Computed values

According to r2SCAN+rVV10, CdZnTe2 (I-42d) has a cell volume V of 498.6 Å³ and a number of formula units Z of 4.
According to HSE06 hybrid DFT, C16 Zr2Ni has a volume of the unit cell (12 atoms) of 220.2 Å³.